DFT-HSE06 run on rhombohedral Pb4SnS5 (space group R-3m, no. 166) finished: formation energy = -0.5 eV/atom
SCAN run on tetragonal Y5Zn (space group P4/mmm, no. 123) (remark: doubtful: it includes the strain energy of another functional's geometry) finished: formation energy = -0.1 eV/atom
r2SCAN+U run on monoclinic MnZrF8 (space group C2, no. 5) finished: formation energy = -3.2 eV/atom
SevenNet-0 (machine-learned potential) run on monoclinic BaP2O6 (space group C2/c, no. 15) finished: formation energy = -2.4 eV/atom
BLYP run on monoclinic MgGeIn2Sb2O8 (space group Cm, no. 8) (remark: doubtful: it includes the strain energy of another functional's geometry) finished: formation energy = -1.4 eV/atom
DFT-r2SCAN run on rhombohedral Ba2Pd3Cu (space group R-3m, no. 166) finished: formation energy = -0.5 eV/atom
DFT-r2SCAN run on monoclinic Tl2UV2S6 (space group C2/m, no. 12) finished: formation energy = -1.2 eV/atom
DFT-r2SCAN run on rhombohedral Mg2AlVO6 (space group R3, no. 146) finished: formation energy = -2.9 eV/atom
PET-OMAD-S (machine-learned potential) run on Hf3TiSe8 (space group P-3m1) (remark: doubtful: it includes the strain energy of another functional's geometry) finished: formation energy = -1.3 eV/atom
DFT-r2SCAN run on tetragonal Er2Cu2In (space group P4/mbm, no. 127) finished: formation energy = -0.5 eV/atom
r2SCAN+U run on trigonal LaCoIrO6 (space group P312, no. 149) finished: formation energy = -1.8 eV/atom
MS0 run on trigonal Ca2MgS3 (space group P-3m1, no. 164) (remark: doubtful: it includes the strain energy of another functional's geometry) finished: formation energy = -2.1 eV/atom
DFT-r2SCAN run on cubic HfNbZn2 (space group Fm-3m, no. 225) finished: formation energy = -0.1 eV/atom
DFT-r2SCAN run on La2RhCuGe2 (space group P-6m2) finished: formation energy = -0.8 eV/atom
DFT-HSE06 run on tetragonal CoPd2Al3 (space group P4/mmm, no. 123) (remark: doubtful: it includes the strain energy of another functional's geometry) finished: formation energy = -0.9 eV/atom
SevenNet-0 (machine-learned potential) run on monoclinic SrN3Cl (space group P2_1/m, no. 11) finished: formation energy = -0.9 eV/atom